First-principles data

Compound	Space group	Case	Theory	Remark	Surface formation energy [J m-2]
Fe2Al9	P2_1/c	(11-1) facet	r2SCAN meta-GGA	-	1.36
La2CdO4	Fd-3m	(310) facet	r2SCAN meta-GGA	-	0.64
ZnAl2GeN4	I-42m	(103) facet	r2SCAN meta-GGA	-	2.66
C40 TaSi2	P6_422	(10-12) facet	r2SCAN+rVV10	-	2.54
cubic SrMoO3	-	(221) facet	r2SCAN meta-GGA	-	1.60
Ta2TiO6	P4_2/mnm	(001) facet, 8.9 Å thin film	r2SCAN+rVV10	doubtful: it includes the strain energy of another functional's geometry	1.84
CsAlAs2SeS4	P1	(010) surface	r2SCAN meta-GGA	may be polar	0.40
Mg2V2O7	C2/m	(021) facet	r2SCAN meta-GGA	perhaps lowered by a distortion	0.68